Simulation summary

crystal, space group, system, theory, remark, defect formation energy at mid-gap [eV]
AlScCO, P6₃mc, "B substituting for C, in the growth that favours it most", r2SCAN with HSE06 band edges, -, 1.87
WMg₃N₄, Pmn2₁, "interstitial W, in the growth that favours it most", r2SCAN with HSE06 band edges, -, 7.37
YNa₂KSi₆O₁₅, Imma, "F substituting for O, site 16j at 0.19 0.09 0.08, in the growth that favours it most", r2SCAN with HSE06 band edges, -, 0.14
Ag2SnTe2Se, Cmc21, "Se vacancy, in the growth that favours it most", r2SCAN+rVV10 with HSE06 band edges, -, 1.61
In2SnO5, Cmcm, "Sn on In's site, in the growth that favours it most", r2SCAN with HSE06 band edges, -, -1.50
CuAu-ordered Ga₂AsP, -, "interstitial As, in the growth that favours it most", r2SCAN with HSE06 band edges, -, 3.80
Ca2Al2Sn2O9, Pbcn, "Sm on Ca's site, in the growth that favours it most", r2SCAN with HSE06 band edges, further charges may be stable, -0.74
zinc rhodium oxide spinel, -, "antisite Zn on the Rh sublattice, in the growth that favours it most", r2SCAN with HSE06 band edges, further charges may be stable, -0.15